Calculated properties

crystal  space group  theory  remark  result  lab value
Rb$_4$SrCd$_3$F$_{12}$  Im$\bar{3}$m  DFT (r2SCAN)  -  energy above the ground-state hull 27 meV/atom; atomisation energy per atom 3.86 eV atom⁻¹; ρ 4.56 g/cm³  -
BaCu$_2$SnSe$_4$  I222  r²SCAN+rVV10  -  energy above the ground-state hull 46 meV/atom; atomisation energy per atom 3.92 eV atom⁻¹; ρ 5.44 g/cm³; heat of formation with spin-orbit effects included -0.826 eV atom⁻¹  BaCu2SnSe4 (orthorhombic, Ama2): density = 5.555 g/cm³ (calculated from X-ray cell)
Cs$_2$KMnF$_6$  I4/mmm  r²SCAN+U  -  energy above the ground-state hull 0.0 meV/atom; ρ 4.26 g/cm³  density = 4.25 g/cm³ (powder, X-ray diffraction)
SnAs2Te4  R-3m  r²SCAN+rVV10  -  energy above the ground-state hull 30 meV/atom; atomisation energy per atom 2.86 eV atom⁻¹; ρ 6.35 g/cm³; heat of formation with spin-orbit effects included -0.052 eV atom⁻¹  -
CsRb$_2$Ge$_2$I$_7$  C2/m  r²SCAN+rVV10  -  energy above the ground-state hull 19 meV/atom; atomisation energy per atom 2.75 eV atom⁻¹; ρ 4.33 g/cm³; heat of formation with spin-orbit effects included -1.013 eV atom⁻¹  -
RaHoAgS$_3$  C2/m  r²SCAN+rVV10  4f levels left out  energy above the ground-state hull 19 meV/atom; ρ 6.58 g/cm³; heat of formation with spin-orbit effects included -1.842 eV atom⁻¹  -
Re$_3$S$_4$Cl  P2$_1$/c  DFT (r2SCAN)  -  energy above the ground-state hull 0.0 meV/atom; atomisation energy per atom 5.21 eV atom⁻¹; ρ 6.39 g/cm³; heat of formation with spin-orbit effects included -0.706 eV atom⁻¹  -
Na$_2$FeF$_6$  I4/mmm  r²SCAN+U  -  energy above the ground-state hull 81 meV/atom; ρ 3.22 g/cm³  -
K6O(PO4)Cl  F-43m  DFT (r2SCAN)  -  energy above the ground-state hull 66 meV/atom; atomisation energy per atom 3.87 eV atom⁻¹; ρ 2.19 g/cm³  -
PbIn$_2$SnCl$_6$  R3  r²SCAN+rVV10  -  energy above the ground-state hull 63 meV/atom; atomisation energy per atom 3.14 eV atom⁻¹; ρ 4.38 g/cm³; heat of formation with spin-orbit effects included -1.130 eV atom⁻¹  -
FeGa2Se2S2  C2  DFT (r2SCAN)  -  energy above the ground-state hull 18 meV/atom; atomisation energy per atom 3.72 eV atom⁻¹; ρ 4.34 g/cm³  -
K$_2$SbBr$_5$  C2  r²SCAN+rVV10  -  energy above the ground-state hull 69 meV/atom; atomisation energy per atom 2.79 eV atom⁻¹; ρ 3.09 g/cm³; heat of formation with spin-orbit effects included -1.278 eV atom⁻¹  -